According to r2SCAN with spin–orbit coupling, orthorhombic Fe-Ni-Rh compound Fe3NiRh2 (Cmmm) has a spin magnetisation of 1.88 T.
At the r2SCAN with spin–orbit coupling level, ScCoNiSi2 (I-4m2) shows a spin magnetisation of 0.18 T.
At the r2SCAN with spin–orbit coupling level, rhombohedral Ca-La-Ni compound Ca2LaNi9 (R-3m) shows a spin magnetisation of 0.16 T.
According to r2SCAN with spin–orbit coupling, tetragonal Ti2CrNiRh2Al2 (P-4m2) has a spin magnetisation of 0.12 T.
According to r2SCAN with spin–orbit coupling, trigonal barium manganese uranium oxide (BaMnUO6) (P312) has a spin magnetisation of 0.25 T.
At the r2SCAN with spin–orbit coupling level, tetragonal strontium manganese iridium silicide (SrMnIrSi2) (I-4m2) shows a spin magnetisation of 0.35 T.
According to r2SCAN with spin–orbit coupling, rhombohedral scandium cobalt boride (ScCo12B6) (R-3m) has a spin magnetisation of 0.63 T.
According to r2SCAN with spin–orbit coupling, LaHfCo10 (Pmmm) has a spin magnetisation of 1.06 T.